Calculated properties

Within BLYP, orthorhombic PbHfO3 (space group Pbam, #55) is found to have a unit cell volume of 598.0 Å³ and a number of atoms in the cell of 40.